Calculated properties

crystal  symmetry  functional  width of the hyperbolic frequency range [eV]  average interband dielectric loss factor ε″ over the 800–2500 nm band
Y2Ga3Al3  R-3m  r²SCAN  0.00  58
LaAgZn  Pnma  r²SCAN  0.00  51
La-Al-Bi compound LaAlBi₂  P6/mmm  r²SCAN+rVV10  0.00  37
Sc-Zr-Zn compound Sc₂ZrZn₅  Amm2  r²SCAN  0.00  36
LiAcMgPt2  I-4m2  r²SCAN  0.00  35
Na-Ir-Ga compound NaIr₂Ga₂  P4/mbm  r²SCAN  0.00  34
Sr-Sc-Pt-Al compound SrScPt₂Al  I4̄m2  r²SCAN  0.00  23
holmium nickel phosphide (Ho₂Ni₁₂P₇)  P6̄  r²SCAN  0.00  41
erbium sulfide (ErS₂)  P4/nmm  r²SCAN  2.03  1.3
Hf-Ta-Cr compound HfTaCr  Imma  r²SCAN  0.00  39
Ca₂Cu₄GeSi  P3̄m1  r²SCAN  0.27  13
Ba-La compound BaLa₅  P4/mmm  r²SCAN  0.00  55
Ag-Au-Zn-Al compound AgAu₄ZnAl₂  R3̄m  r²SCAN  0.00  17
Sr-Rh compound SrRh  P6₃/mmc  r²SCAN  0.75  13
Mg-Pt-Al compound Mg₃Pt₄Al₇  C2/m  r²SCAN  0.00  57
Y-Pd-Cu compound Y₃Pd₃Cu₂  Cmcm  r²SCAN  0.00  38
Sc-Cu-Ag compound Sc₆Cu₅Ag  Cmmm  r²SCAN  0.00  21
Sr-Pt-Zn compound SrPtZn₂  Cmcm  r²SCAN  0.00  33
Mo-Pd compound Mo₂Pd₃  I4/mmm  r²SCAN  0.00  69
Sc-Mg-Zn compound Sc₂MgZn₅  Amm2  r²SCAN  0.00  38
Ta-Nb-Pd compound TaNb₂Pd  P4mm  r²SCAN  0.00  50
GeS₅Sc₆  C2/m  r²SCAN  0.00  3.8
Th-Ir compound Th₇Ir₃  P6₃mc  r²SCAN  0.00  78
Rh-Pt-Cu compound RhPt₂Cu  P4/mmm  r²SCAN  0.00  74